{"compound": "spinel GeN4Sn2", "method": "r2SCAN+rVV10", "unit-cell volume (Z = 8) [Å³]": 668.6}
{"compound": "trigonal CaH9Mg2Ni3", "space_group": "P-3m1", "method": "DFT-PBEsol", "unit-cell volume [Å³]": 114.6, "number of atoms in the cell": 15}
{"compound": "rhombohedral Cd2Mg2S3Te", "space_group": "R3m", "method": "DFT-PBEsol", "unit-cell volume (hexagonal axes) [Å³]": 624.7, "number of atoms in the cell": 24, "volume per atom [Å³]": 26.03}
{"compound": "CPV2 MAX phase", "method": "DFT-PBE", "unit-cell volume [Å³]": 88.88, "number of formula units Z": 2, "volume per atom [Å³]": 11.11}
{"compound": "orthorhombic CrV5", "space_group": "Cmmm", "method": "DFT-r2SCAN", "unit-cell volume (12 atoms) [Å³]": 154.8}
{"compound": "B2 TiNi", "space_group": "Pm-3m", "method": "DFT-PBEsol", "unit-cell volume (2 atoms) [Å³]": 26.17}
{"compound": "CaMg2Bi2", "space_group": "P-3m1", "method": "DFT-r2SCAN", "unit-cell volume [Å³]": 150.1, "number of formula units Z": 1, "volume per atom [Å³]": 30.02}
{"compound": "tetragonal NbRu3Ta2", "space_group": "P4/mmm", "method": "DFT-r2SCAN", "unit-cell volume (6 atoms) [Å³]": 95.40}
{"compound": "cubic BaLiSb", "space_group": "F-43m", "method": "DFT-r2SCAN", "unit-cell volume (Z = 4) [Å³]": 463.8}
{"compound": "triclinic Ca5N6Ti2", "space_group": "P-1", "method": "DFT-r2SCAN", "unit-cell volume [Å³]": 389.5, "number of atoms in the cell": 26}
{"compound": "orthorhombic AsBa2PPt4", "space_group": "F222", "method": "PET-MAD-S 1.6 (machine-learned potential)", "unit-cell volume (32 atoms) [Å³]": 868.9, "volume per atom [Å³]": 27.15}
{"compound": "La", "space_group": "Im-3m", "method": "WC", "unit-cell volume (2 atoms) [Å³]": 70.74}
{"compound": "tetragonal BaMg2Sr6", "space_group": "P4/mmm", "method": "DFT-r2SCAN", "unit-cell volume [Å³]": 462.8, "number of formula units Z": 1, "volume per atom [Å³]": 51.42}
{"compound": "cubic AuF6NaRb2", "space_group": "Fm-3m", "method": "DFT-r2SCAN", "unit-cell volume [Å³]": 653.6, "number of atoms in the cell": 40}
{"compound": "tetragonal GeInMoS8Y", "space_group": "I-4m2", "method": "SevenNet-0 (machine-learned potential)", "unit-cell volume [Å³]": 604.2, "number of atoms in the cell": 24}
{"compound": "rhombohedral AlAuSe2", "space_group": "R3m", "method": "vdW-DF-cx", "unit-cell volume (hexagonal axes, 12 atoms) [Å³]": 308.8}
{"compound": "orthorhombic K2O2Sn", "space_group": "Pbcn", "method": "r2SCAN+rVV10", "unit-cell volume [Å³]": 856.0, "number of atoms in the cell": 40, "volume per atom [Å³]": 21.40}
{"compound": "tetragonal strontium disulfide", "space_group": "I4/mcm", "method": "DFT (LDA)", "unit-cell volume (Z = 4) [Å³]": 267.9}
{"compound": "trigonal BePb5S4Te2", "space_group": "P3m1", "method": "DFT-r2SCAN", "unit-cell volume [Å³]": 405.0, "number of atoms in the cell": 12}
{"compound": "rhombohedral PbSnTe2", "space_group": "R-3m", "method": "r2SCAN+rVV10", "unit-cell volume (hexagonal axes, 12 atoms) [Å³]": 397.6}
{"compound": "hcp nickel", "method": "DFT-PBEsol", "unit-cell volume [Å³]": 20.79, "number of atoms in the cell": 2}
{"compound": "MgIn4P4Te", "space_group": "P3m1", "method": "r2SCAN+rVV10", "unit-cell volume (10 atoms) [Å³]": 257.4}
{"compound": "monoclinic AsBa2GaN", "space_group": "P2_1/m", "method": "r2SCAN+rVV10", "unit-cell volume (Z = 2) [Å³]": 259.6}
{"compound": "C4H8N2O4", "space_group": "Pbca", "method": "r2SCAN+rVV10", "unit-cell volume [Å³]": 575.3, "number of formula units Z": 4}